First-principles data

Zn7Al in R-3m was studied in DFT (r2SCAN), where its unit cell volume (hexagonal axes) equals 354.5 Å³ and its number of atoms in the cell equals 24.
Within MACE-MPA-0 (machine-learned potential), Mg2CdZnO4 in R3m is found to have a volume of the unit cell (hexagonal axes) of 257.8 Å³ and a number of atoms in the cell of 24.
Ta5W in P2/m was studied in EAM (force field), where its cell volume equals 105.5 Å³ and its number of formula units Z equals 1.
Within r²SCAN+U+rVV10, CuO2 in Pnnm is found to have a conventional cell volume of 58.20 Å³ and a number of formula units Z of 2.
Within DFT-PBE, Pd3PtGe2Si2 in Pm is found to have a unit cell volume of 127.3 Å³, a number of atoms in the cell of 8 and a volume per atom of 15.92 Å³.
Within WC, Ba2ScAgO4 in P4/mmm is found to have a unit-cell volume (8 atoms) of 140.5 Å³.
zinc blende ZnS was studied in PET-OMAD-S (machine-learned potential), where its unit cell volume (8 atoms) equals 153.8 Å³ and its volume per atom equals 19.22 Å³.
Within r²SCAN+U, FrCeCl5 in Immm is found to have a volume of the unit cell (14 atoms) of 491.1 Å³.
MnFeNi2 in Pmmm was studied in MACE-MPA-0 (machine-learned potential) (remark: doubtful: it relaxed to a cell whose proportions differ from the given one's by over 8%), where its unit cell volume (Z = 1) equals 46.29 Å³.
Within DFT-PBE, GaAlSb2 in R3m is found to have a conventional cell volume (hexagonal axes) of 359.9 Å³ and a number of formula units Z of 3.
Within vdW-DF2, PdNiInSn in P4mm is found to have a volume of the unit cell (Z = 1) of 84.28 Å³ and a volume per atom of 21.07 Å³.
Within hybrid DFT (HSE06), Y6C2NO3 in C2/m is found to have a cell volume V (24 atoms) of 355.2 Å³.